DFT results

compound  symmetry  method  result
Na₂ScPuTe₄  P2/m, #10  r²SCAN+rVV10  abs(m_spin) on Pu (SOC) 4.77 μ_B
Y₂Co(SO₄)₂(TeO₃)₂  P1̄, #2  r²SCAN+U  abs(m_spin) on Co (SOC) 2.61 μ_B; net spin moment with SOC 3.00 μB per formula unit
Rb₅UTe₅  C2/m, #12  r²SCAN+rVV10  abs(m_spin) on U (SOC) 1.60 μ_B
Na₃Cu₂US₆  C2/m, #12  r²SCAN  abs(m_spin) on Cu (SOC) 0.22 μ_B; net spin moment with SOC 0.97 μB per formula unit
V₃PtB₄  Pmmm, #47  r²SCAN  abs(m_spin) on Pt (SOC) 0.13 μ_B; net spin moment with SOC 1.06 μB per formula unit
CdAmTiSbO₇  Imma, #74  r²SCAN  abs(m_spin) on Am (SOC) 5.19 μ_B; net spin moment with SOC 5.85 μB per formula unit
LaCoRhSn₂  P4/nmm, #129  r²SCAN  abs(m_spin) on Co (SOC) 1.28 μ_B
CaCuPu₂O₈  Cmmm, #65  r²SCAN  abs(m_spin) on Cu (SOC) 0.69 μ_B; abs(m_spin) on Pu (SOC) 1.74 μ_B; net spin moment with SOC 2.76 μB per formula unit